First-principles data

r²SCAN with spin–orbit coupling run on Ba2BiInS5 (Cmc21, No. 36), electrons finished: maximum PF/τ at room temperature = 10 ×10¹⁰ W/(m K² s), maximum PF/τ at 600 K = 19 ×10¹⁰ W/(m K² s), maximum PF/τ at 900 K = 26 ×10¹⁰ W/(m K² s)
the RPA on the spins' coupling (on r²SCAN+U's orbitals) run on MgCoAs2O7 (C2, No. 5) (remark: too small to rank the orders) finished: RPA energy difference ΔE = E(AFM) − E(FM) = -1 meV per magnetic atom
hybrid DFT (HSE06) run on MgAl2O4 spinel (Fd-3m, No. 227), substitutional beryllium impurity at the aluminum site finished: transition level ε(3+/2+) measured from the VBM = 0.40 eV, transition level ε(3+/2+) measured down from the CBM = 6.77 eV, transition level ε(0/−) measured from the VBM = 1.43 eV, transition level ε(0/−) measured down from the CBM = 5.75 eV
DFT (r2SCAN) run on RhIrGa2 (P4/mmm) finished: electronic density of states N(EF) with SO coupling = 0.45 per eV per atom
r²SCAN+rVV10 run on AlTi4N3(0001) [P63/mmc] on top of TiC(100) [Fm-3m] finished: interfacial work of separation = 4.27 J/m², shortest film–substrate distance = 2.19 Å, work function difference (AlTi4N3 minus TiC) = 0.325 eV
r²SCAN+rVV10 run on SnGe2S6 (C2/c, No. 15) finished: atomic volume = 24.4 Å3/atom
hybrid DFT (HSE06) run on Pd4AuIn (C2/m) finished: computed band-gap energy = 0.00 eV
optB86b-vdW run on Pd2MnGa (Fm-3m, No. 225) finished: computed band-gap energy = 0.00 eV
DFT (r2SCAN) run on EuAg (Pnma, No. 62) finished: unscreened intraband plasma energy = 3.07 eV, lowest of the three principal unscreened plasma energies = 2.81 eV, lowest volume plasmon energy Ep = 9.64 eV, plasmonic quality factor −ε1/ε2 at 633 nm = 0.62, percentage of solar radiation absorbed by an opaque slab = 39 %, visible transmittance T_vis at a film thickness of 10 nm = 40 %
DFT (r2SCAN) run on ZrMo3 (P4/mmm, No. 123) finished: unscreened plasma frequency = 7.36 eV, root mean square (RMS) electron velocity on the Fermi surface = 7.01 ×10⁵ m/s, bulk resistivity × electron mean free path = 6.95 ×10⁻¹⁶ Ω m², minimum plasma energy ħω_p = 6.98 eV, largest principal value of ωp = 7.54 eV, best-axis ρλ = 6.54 ×10⁻¹⁶ Ω m²
DFT (r2SCAN) run on InAlP2 (I-42d) finished: formation enthalpy = -0.56 eV per atom
DFT (r2SCAN) run on RbSO2F(001) slab (P21/m, No. 11), F-terminated, with S beneath finished: direction-averaged surface stress (tensile positive) = 0.1 N/m